Heusler FeCo2Ge [#225], biaxially strained by +1% in the (001) plane
functional: PBEsol
density ρ: 9.029 g/cm^3
average nearest-neighbor distance: 2.451 Å
shortest center-to-vertex distance in the Co coordination polyhedron: 2.451 Å
largest Co–ligand distance in the first coordination shell: 2.451 Å
strain component in the direction normal to (001): -1.430 %

In0.3Al0.28Sn0.24Zn0.18O1.53 glass
functional: r²SCAN+rVV10
remark: a learned potential made the glass
density ρ: 5.696 g/cm^3
elastic modulus: 115.200 GPa
mean cation coordination number: 5.167
mean bond length: 2.022 Å
E_form: -2.134 eV per atom

Fe0.75B0.25 glass
functional: r²SCAN
remark: a learned potential made the glass
density ρ: 7.258 g/cm^3
mean number of nearest neighbours: 12.06
mean bond length: 2.441 Å
E_form: -0.001 eV per atom

Ga6 Mo1 O12 [#148]
functional: r²SCAN
density ρ: 6.23 g/cm^3
energy above the lowest-energy combination of other phases: 109 meV/atom
cohesive energy per atom: 4.96 eV per atom

Nb1 Te8 V7 [#12]
functional: r²SCAN+rVV10
density ρ: 6.71 g/cm^3
energy above the lowest-energy combination of other phases: 44 meV/atom
cohesive energy per atom: 4.41 eV per atom

TiVNb6 [P4/mmm]
functional: r²SCAN
density ρ: 7.860 g/cm^3
average nearest-neighbor distance: 2.808 Å
cell parameter a: 4.597 Å
unit-cell parameter c: 6.561 Å
Nb-site bond length averaged over the 8 nearest neighbours: 2.824 Å

Ba1 F1 H2 Na1 [#62]
functional: r²SCAN
density ρ: 3.57 g/cm^3
energy above the lowest-energy combination of other phases: 40 meV/atom
cohesive energy per atom: 3.26 eV per atom

Ag1 Al1 Mg4 [#97]
functional: r²SCAN
remark: elastically unstable
density ρ: 3.12 g/cm^3

Ba1 N1 Nb1 O2 [#26]
functional: r²SCAN
density ρ: 6.35 g/cm^3
energy above the lowest-energy combination of other phases: -48 meV/atom
cohesive energy per atom: 6.33 eV per atom

Pt1 Sc1 Sr1 [#129]
functional: r²SCAN+rVV10
density ρ: 6.81 g/cm^3
energy above the lowest-energy combination of other phases: 17 meV/atom
cohesive energy per atom: 4.95 eV per atom
DOS at E_F: 1.04 per eV per atom

Mn3 N1 Ti3 [#227]
functional: r²SCAN
density ρ: 5.93 g/cm^3
cohesive energy per atom: 4.74 eV per atom
DOS at E_F: 0.79 per eV per atom

Li2SnTe3 [C2/m]
functional: r²SCAN+rVV10
density ρ: 5.36 g/cm^3
energy above the lowest-energy combination of other phases: 66 meV/atom
cohesive energy per atom: 2.99 eV per atom
DOS at E_F: 0.17 per eV per atom

hafnium oxide [#60]
functional: r²SCAN+rVV10
density ρ: 9.59 g/cm^3
cohesive energy per atom: 7.96 eV per atom
measured: HfO2 (monoclinic, P21/c): cohesive energy = 7.6959 eV per atom (0 K); HfO2 (phase not stated): density = 10.2 g/cm³

As3 Ga1 O12 Rb2 Ti1 [#9], without spin polarization
functional: r²SCAN
density ρ: 4.16 g/cm^3
cohesive energy per atom: 4.54 eV per atom

Al0.55Hf0.45O1.725 glass
functional: r²SCAN+rVV10
remark: a learned potential made the glass
density ρ: 6.491 g/cm^3
elastic modulus: 156.355 GPa
mean cation coordination number: 5.450
mean bond length: 1.966 Å
E_form: -3.461 eV per atom

Al2 Cu1 Mn1 [#123]
functional: r²SCAN
density ρ: 5.391 g/cm^3
average nearest-neighbor distance: 2.615 Å
cell parameter a: 3.909 Å
unit-cell parameter c: 3.475 Å
Mn-site bond length averaged over the 12 nearest neighbours: 2.665 Å

O6 Pb2 Sb1 Y1 [#15]
functional: r²SCAN+rVV10
density ρ: 8.39 g/cm^3
energy above the lowest-energy combination of other phases: 3 meV/atom
cohesive energy per atom: 5.17 eV per atom

Hf1 O6 Y3 [#11]
functional: PBEsol
density ρ: 7.01 g/cm^3
energy above the lowest-energy combination of other phases: 167 meV/atom
DOS at E_F: 0.08 per eV per atom

Gd3TiO6 [I-4m2]
functional: r²SCAN+U
density ρ: 7.40 g/cm^3
energy above the lowest-energy combination of other phases: 171 meV/atom

amorphous Sb33S36Te31
functional: r²SCAN+rVV10
remark: a learned potential made the glass
density ρ: 4.90 g/cm^3

amorphous Si50Ta28Al22 oxide
functional: a learned potential
density ρ: 3.646 g/cm^3
total atom concentration: 64.487 atoms/nm³
mean cation coordination number: 4.322

Sc2WC2 [C2/c]
functional: r²SCAN
density ρ: 7.07 g/cm^3
energy above the lowest-energy combination of other phases: -38 meV/atom
cohesive energy per atom: 6.82 eV per atom
DOS at E_F: 0.39 per eV per atom

Ca1 Ga2 O7 Sb2 [#155]
functional: r²SCAN
density ρ: 4.67 g/cm^3
energy above the lowest-energy combination of other phases: 56 meV/atom
cohesive energy per atom: 4.72 eV per atom

L12 FePd3 [Pm-3m]
functional: r²SCAN
density ρ: 10.76 g/cm^3
DOS at E_F: 0.45 per eV per atom

Ba2 S3 [#15]
functional: r²SCAN
density ρ: 4.06 g/cm^3
energy above the lowest-energy combination of other phases: 75 meV/atom
cohesive energy per atom: 4.49 eV per atom
measured: Ba2 S3 (I41md): density = 4.13 g/cm³ (single crystal, X-ray density, X-ray diffraction)

Bi7 Mo4 O24 Y1 [#1]
functional: r²SCAN
density ρ: 7.68 g/cm^3
energy above the lowest-energy combination of other phases: 11 meV/atom
cohesive energy per atom: 5.00 eV per atom

LaNiGe3 [Cmmm]
functional: r²SCAN
density ρ: 7.12 g/cm^3
energy above the lowest-energy combination of other phases: 19 meV/atom
cohesive energy per atom: 4.67 eV per atom
DOS at E_F: 0.29 per eV per atom

Co12 Mn5 Y2 [#166]
functional: r²SCAN
density ρ: 7.52 g/cm^3

Ru1 Si1 Sr1 [#129]
functional: r²SCAN
density ρ: 4.70 g/cm^3
cohesive energy per atom: 4.90 eV per atom
DOS at E_F: 0.281 per eV per atom

Os6 Re1 V1 [#187]
functional: PBEsol
density ρ: 20.66 g/cm^3
energy above the lowest-energy combination of other phases: 17 meV/atom
DOS at E_F: 0.85 per eV per atom

Cd4 Cr1 Sb16 Sn8 Zn3 [#82]
functional: r²SCAN+rVV10
density ρ: 5.68 g/cm^3
energy above the lowest-energy combination of other phases: 39 meV/atom
cohesive energy per atom: 2.73 eV per atom
DOS at E_F: 0.13 per eV per atom

In2 O4 Yb1 [#12]
functional: r²SCAN
density ρ: 7.659 g/cm^3
average nearest-neighbor distance: 2.085 Å
cell parameter a: 6.242 Å
b-axis lattice constant: 3.605 Å
unit-cell parameter c: 9.230 Å
interaxial angle β in the conventional cell: 103.0 deg